Calculated properties

Formula & Symmetry & Method & Result \\
\hline
zincblende ZnS & - & PET-MAD-S 1.6 (machine-learned potential) & cell volume V 156.7 Å³; number of formula units Z 4 \\
BaSrTiReO6 & P4/nmm & r2SCAN & cell volume V 252.0 Å³; number of formula units Z 2 \\
SnK$_2$O$_3$ & #62 & r2SCAN & cell volume V 419.6 Å³; number of formula units Z 4 \\
Cd$_3$Zn$_3$SeTe$_5$ & #156 & PET-MAD-S 1.6 (machine-learned potential) & cell volume V (12 atoms) 369.3 Å³ \\
PtIrScMg & #99 & TM & cell volume V 63.67 Å³; number of formula units Z 1; volume per atom 15.92 Å³ \\
PtPdAgSb & F-43m & PBEsol & cell volume V 269.1 Å³; number of formula units Z 4 \\
rocksalt RbI & #225 & r2SCAN+rVV10 & cell volume V (Z = 4) 389.5 Å³; volume per atom 48.69 Å³ \\
CoUH & #63 & r2SCAN & cell volume V 155.4 Å³; number of atoms in the cell 12; volume per atom 12.95 Å³ \\